Crystal	Space group	Theory	Result
RuCo2Pd	P4/mmm	PET-OMat-S (machine-learned potential)	volume of the unit cell (Z = 1) 52.55 Å³
cubic Si3As4	P-43m, #215	TPSS	volume of the unit cell 152.2 Å³; number of atoms in the cell 7
tetragonal Ba2Mn3Bi2O2	I4/mmm, #139	DFT-r2SCAN	volume of the unit cell 410.6 Å³; number of atoms in the cell 18
rhombohedral Mg2CdZnTe4	R3m, #160	DFT-PBEsol	volume of the unit cell (hexagonal axes) 772.1 Å³; number of formula units Z 3
K16Ti15OsS40	P1	r²SCANh	volume of the unit cell (Z = 1) 1737 Å³
ilmenite-type ZnTiO3	-	LDA+U	volume of the unit cell (hexagonal axes, Z = 6) 302.8 Å³; volume per atom 10.09 Å³
cubic Mg3HgSe4	Pm-3m, #221	DFT-HSE06	volume of the unit cell 171.4 Å³; number of formula units Z 1; volume per atom 21.42 Å³
rhombohedral Na4InNp3S8	R-3m, #166	DFT-r2SCAN	volume of the unit cell (hexagonal axes, Z = 3) 1125 Å³; volume per atom 23.44 Å³
tetragonal BaSrCa2Ti4O12	I4/mmm, #139	CHGNet 0.3.0 (machine-learned potential)	volume of the unit cell 488.9 Å³; number of formula units Z 2
RuRhCo2	P4/mmm	DFT-PBEsol	volume of the unit cell 47.45 Å³; number of formula units Z 1
orthorhombic Ti5Ge4	Pnma, #62	DFT-r2SCAN	volume of the unit cell (Z = 4) 574.9 Å³
orthorhombic PtZnAg7	Imm2, #44	DFT-r2SCAN	volume of the unit cell 299.0 Å³; number of formula units Z 2